{"compound": "Ir4S3Sb4Te", "space_group": "R3, No. 146", "method": "MS-B86bl", "conventional cell volume (hexagonal axes) [Å³]": 698.1, "number of formula units Z": 3}
{"compound": "InNa3O6Tl2", "space_group": "C2/m, No. 12", "method": "DFT-r2SCAN", "conventional cell volume [Å³]": 313.9, "number of formula units Z": 2}
{"compound": "cubic titanium trialuminide", "method": "optB88-vdW", "conventional cell volume (Z = 1) [Å³]": 62.83}
{"compound": "NaNbO3", "space_group": "Pm-3m", "method": "DFT (LDA)", "conventional cell volume (5 atoms) [Å³]": 59.16}